DFT results

r2SCAN, with independent particles gives Nb15Si4N21 (P-6m2) (gap: HSE06, wavelength: 248, period: 100, width: 30, height: 150) a thin-film refractive index (n) at λ = 248 nm of 2.71.